Simulation summary

| formula | symmetry | method | theoretical least direct gap slope with log volume [eV] | hydrostatic bulk modulus [GPa] |
|---|---|---|---|---|
| cubic SnCo4Se8 | F-43m, #216 | r2SCAN | -1.55 | 67.6 |